Task: estimate the r2SCAN result for triclinic KRb₂IF₆ (P-1, no. 2).
Answer: hole effective mass mh* at 6° from [100] 8.2 m₀ and hole mass mh at 13° off the b-axis 27 m₀

Q: What does r2SCAN give for L12 TiPd3 (Pm-3m)?
A: The absorption cross section per unit volume of a small sphere in water from 400 to 700 nm is 8.1 μm²/μm³ and the absorption cross section per unit volume of a small sphere in water from 700 to 1350 nm is 1.8 μm²/μm³.

Task: estimate the r2SCAN + spin-orbit coupling result for Ti2CrNi (P4/mmm).
Answer: orbital moment per Ni atom (M ∥ c) 0.001 μ_B and orbital contribution to the Ni magnetic moment with spins oriented along the a axis 0.003 μ_B

Q: What does r2SCAN give for a small electron polaron in tetragonal TiMg₃SrN₄ (I4₁/a, no. 88) (remark: no self-trapped carrier was found)?
A: The energy gain upon self-trapping is 0.00 eV.

Q: What does r2SCAN give for tetragonal Cu₂La₂AsO₂Te (P4mm, no. 99)?
A: The electric field gradient Vzz at Cu is 1.28 ×10²¹ V/m², the EFG asymmetry (Cu) is 0.34, the modulus of the copper nuclear quadrupole coupling e²Qq/h is 6.83 MHz, the highest pure quadrupole resonance frequency of copper is 3.48 MHz, the electric field gradient Vzz at As is -12.5 ×10²¹ V/m² and the EFG asymmetry (As) is 0.00.

Q: What does r2SCAN + spin-orbit coupling give for holes in Ba(PF6)2 (P-4m2) (remark: The holes are so heavy that they may hop rather than move in bands, which the calculation assumes)?
A: The (S²σ/τ)_max at T = 300 K is 8.9 ×10¹⁰ W/(m K² s), the (S²σ/τ)_max at T = 600 K is 6.9 ×10¹⁰ W/(m K² s) and the (S²σ/τ)_max at T = 900 K is 5.4 ×10¹⁰ W/(m K² s).

Q: What does r2SCAN give for trigonal MoWTa (P3m1, no. 156)?
A: The electric field gradient Vzz at Mo is 0.72 ×10²¹ V/m², the EFG asymmetry (Mo) is 0.00, the modulus of the molybdenum nuclear quadrupole coupling e²Qq/h is 0.383 MHz and the highest pure quadrupole resonance frequency of molybdenum is 0.115 MHz.

Task: estimate the r2SCAN+U result for MgVBO4 (Cmcm).
Answer: average Bader charge of Mg 1.76 e, average Bader charge of V 1.95 e, average Bader charge of B 2.42 e and average Bader charge of O -1.53 e

Q: What does PBEsol+DMFT at 600 K with J = 0.2 eV and a fixed double counting, paramagnetic give for cubic Fe₃Nb₃C (Fd-3m, no. 227) (j: 0.2, double counting: fixed, bands: pbesol, kelvin: 600)?
A: The charge gap of the paramagnetic DMFT solution is 0.0 eV, the DMFT mass enhancement 1/Z is 1.34, the DMFT Sommerfeld coefficient per mole of formula units is 21.1 mJ/(mol K²), the largest long-time local moment (z component, paramagnetic DMFT) is 0.26 μ_B and the maximum instantaneous local moment along a single axis (DMFT) is 1.64 μ_B.

Task: estimate the r2SCAN+rVV10 result for triclinic BiRbH₂F₈ (P-1, no. 2).
Answer: me* 1.80 m₀

Task: estimate the r2SCAN+rVV10 with HSE06 band edges result for ZrSeS on PtTeSe (remark: this method failed a lab check: barrier for holes).
Answer: valence band offset (PtTeSe relative to ZrSeS) 0.555 eV

Q: What does r2SCAN+rVV10 give for triclinic C₂₂H₄₀N₁₀O₈ (P-1, no. 2)?
A: The m*h (3° off [1−10]) is 20 m₀ and the m*h (9° off [11−1]) is 27 m₀.

Q: What does HSE06 give for pyrite-type ZnSe₂ (Pa-3, no. 205)?
A: The phonon thermal conductivity along a at 300 K from the BTE with HSE06 force constants is 1.49 W/(m·K), the κ_lat along the b axis at 300 K from the phonon Boltzmann equation in HSE06 is 1.49 W/(m·K), the HSE06 lattice thermal conductivity κ_lat in the c direction at 300 K from the phonon Boltzmann equation is 1.49 W/(m·K), the κ-weighted median phonon MFP (HSE06, BTE, 300 K) is 12.1 nm, the mean lattice contribution to the thermal conductivity at 300 K with all elements monoisotopic (Boltzmann equation, HSE06) is 1.50 W/(m·K) and the τ_4ph⁻¹/τ_tot⁻¹ for heat-carrying phonons at T = 300 K (HSE06, Boltzmann equation) is 11.7 %.

Task: estimate the r2SCAN result for Ti5TaPt2 (P-4m2).
Answer: formation enthalpy -0.67 eV/atom

Q: What does r2SCAN with HSE06 band edges give for N on O's site in La4Al2O9 (P21/c) (site 4e at 0.06 0.74 0.88, in the growth that favours it most)?
A: The formation energy ΔEf with the Fermi level at the center of the bandgap is 1.44 eV.

Task: estimate the HSE06 result for tetragonal YLiMg₂ (P4/mmm, no. 123) (2/2 superlattice).
Answer: formation enthalpy -0.08 eV/atom

Task: estimate the r2SCAN result for tetragonal InPd₄La₂As₃ (P-4m2, no. 115).
Answer: density of states at the Fermi level 0.37 per eV per atom

Task: estimate the GAM result for hexagonal Ni₇Zr (P-6m2, no. 187).
Answer: calculated Eg 0.00 eV

Task: estimate the r2SCAN+U result for ZnMnAs2O7 (P21/c).
Answer: C11 209 GPa, C12 106 GPa, C13 91.6 GPa, C22 161 GPa, C23 85.0 GPa and C33 158 GPa

Q: What does r2SCAN+rVV10 give for rhombohedral C₉H₂₇Si₃Sn (R32, no. 155)?
A: The me* is 0.85 m₀.

Task: estimate the r2SCAN result for YSc5Ga6 (Immm).
Answer: formation enthalpy -0.62 eV/atom

Q: What does r2SCAN + spin-orbit coupling give for SrSn3Se4 (Pm) (remark: The undoped crystal's own electrons and holes change the coefficient by 10 μV/K or more up to 10¹⁸ per cm³ at 900 K, and the second set's often at heavier doping and lower temperature too. Those values hang on the gap, and on giving electrons and holes the same relaxation time. r2SCAN usually makes a gap too narrow. HSE06 gives these bands a gap of 0.83 eV)?
A: The ratio of electrical conductivity to relaxation time along the highest-conductivity axis at 600 K without doping is 0.0079 ×10¹⁸ per Ω m s, the ratio of electrical conductivity to relaxation time along the highest-conductivity axis at 900 K without doping is 0.14 ×10¹⁸ per Ω m s, the undoped electrical conductivity normalised by relaxation time τ (second principal axis, 600 K) is 0.0057 ×10¹⁸ per Ω m s, the undoped electrical conductivity normalised by relaxation time τ (second principal axis, 900 K) is 0.098 ×10¹⁸ per Ω m s, the smallest principal value of intrinsic σ/τ at 600 K is 0.0018 ×10¹⁸ per Ω m s and the smallest principal value of intrinsic σ/τ at 900 K is 0.030 ×10¹⁸ per Ω m s.

Task: estimate the r2SCAN + spin-orbit coupling result for hole carriers in orthorhombic SnAu₂S₃ (Cmc2₁, no. 36).
Answer: (S²σ/τ)_max at T = 300 K 4.2 ×10¹⁰ W/(m K² s), (S²σ/τ)_max at T = 600 K 12 ×10¹⁰ W/(m K² s) and (S²σ/τ)_max at T = 900 K 19 ×10¹⁰ W/(m K² s)

Q: What does r2SCAN+U give for TbNi(SO4)(OH)3 (P212121)?
A: The modulus of the sulfur nuclear quadrupole coupling e²Qq/h is 2.35 MHz and the highest pure quadrupole resonance frequency of sulfur is 1.19 MHz.

Task: estimate the r2SCAN+U result for triclinic IrCu₂AgCl₈ (P-1, no. 2).
Answer: electric field gradient Vzz at Ag 2.97 ×10²¹ V/m², electric field gradient Vzz at Cu -4.16 ×10²¹ V/m², modulus of the copper nuclear quadrupole coupling e²Qq/h 22.1 MHz and highest pure quadrupole resonance frequency of copper 11.3 MHz

Q: What does r2SCAN+D3(BJ)-ATM give for tetragonal Zn₂Mg₄GeO₈ (I4/mmm, no. 139)?
A: The εs is 10.6.

Task: estimate the HISS result for a neutral Ta vacancy (3-fold site) in Ta3GaC2 (P63/mmc) (48-atom cell).
Answer: N(E) within ~0.4 eV of EF 0.180 states/eV per atom

Q: What does r2SCAN give for SrMgP3O2N5 (P21/c)?
A: The energy separation between the two highest valence bands is 0.00 eV.

Q: What does r2SCAN give for orthorhombic Co₂Sc₇Te₂ (Imm2, no. 44)?
A: The net spin moment is 0.00 μB/atom.

Task: estimate the r2SCAN with HSE06 band edges result for the IrGe/Si (110) interface.
Answer: Schottky barrier to the conduction band 0.628 eV and Schottky barrier to the valence band 0.491 eV

Task: estimate the r2SCAN result for orthorhombic SnErGe (Cmcm, no. 63).
Answer: bulk elastic modulus 74 GPa

Task: estimate the r2SCAN+SOC result for the (110) surface of Zr5Mo (P4/mmm) (9.3 Å film).
Answer: calculated Eg 0.00 eV